DFT results

crystal, symmetry, functional, result
YTlSe₂, #166, r2SCAN+rVV10, root-mean-square displacement of Tl along one axis at 298 K 0.148 Å; root-mean-square displacement of Y along one axis at 298 K 0.094 Å; root-mean-square displacement of Se along one axis at 298 K 0.098 Å
MgCu₂F₆, #58, DFT (r2SCAN), root-mean-square displacement of Cu along one axis at 298 K 0.091 Å; root-mean-square displacement of Mg along one axis at 298 K 0.093 Å; root-mean-square displacement of F along one axis at 298 K 0.108 Å
half-Heusler PdYSb, #216, DFT (r2SCAN), root-mean-square displacement of Y along one axis at 298 K 0.077 Å; root-mean-square displacement of Pd along one axis at 298 K 0.087 Å; root-mean-square displacement of Sb along one axis at 298 K 0.075 Å
SrMnS₂O₈, #148, r2SCAN+U, root-mean-square displacement of Sr along one axis at 298 K 0.107 Å; root-mean-square displacement of Mn along one axis at 298 K 0.093 Å; root-mean-square displacement of S along one axis at 298 K 0.081 Å; root-mean-square displacement of O along one axis at 298 K 0.108 Å